Computed values

We ran r2SCAN+rVV10 on Y2Ni4GaGe3 (space group P4mm) and found that its mean surface energy of the equilibrium shape is 1.61 J/m², its flatness of the equilibrium shape is 1.343, its elongation of the equilibrium shape is 1, its sphericity of the equilibrium shape is 0.93 and its formation energy of a 5 nm particle is -0.495 eV per atom. When CsCuHgSnS4 (space group C2) is calculated with r2SCAN+rVV10, the mean surface energy of the equilibrium shape is 0.30 J/m² and the formation energy of a 5 nm particle is -0.552 eV per atom. We ran r2SCAN on K2Si3O7 (space group Cmc21) and found that its mean surface energy of the equilibrium shape is 0.54 J/m², its share of the equilibrium shape on its main form of face is 60 % and its formation energy of a 5 nm particle is -2.687 eV per atom. When TiTaN (space group P4/nmm) is calculated with r2SCAN, the mean surface energy of the equilibrium shape is 2.13 J/m², the share of the equilibrium shape on its main form of face is 38 %, the flatness of the equilibrium shape is 1.083, the elongation of the equilibrium shape is 1, the sphericity of the equilibrium shape is 0.87 and the formation energy of a 5 nm particle is -1.017 eV per atom. We ran r2SCAN on RbBi3O5 (space group P21/c) and found that its mean surface energy of the equilibrium shape is 0.33 J/m², its share of the equilibrium shape on its main form of face is 41 %, its flatness of the equilibrium shape is 1.15, its elongation of the equilibrium shape is 1.47, its sphericity of the equilibrium shape is 0.88 and its formation energy of a 5 nm particle is -1.322 eV per atom. When LiRuO3 (space group C2/m) is calculated with r2SCAN, the mean surface energy of the equilibrium shape is 0.58 J/m², the share of the equilibrium shape on its main form of face is 60 %, the flatness of the equilibrium shape is 3.35, the elongation of the equilibrium shape is 1.12 and the sphericity of the equilibrium shape is 0.71. We ran PBEsol on Ga2BiTe (space group P4/mmm) (face: (1 0 4)) and found that its mean surface energy of the equilibrium shape is 0.33 J/m², its flatness of the equilibrium shape is 1, its elongation of the equilibrium shape is 1.01, its formation energy of a 5 nm particle is 0.019 eV per atom and its share of the equilibrium shape on {104} is 0.0 %.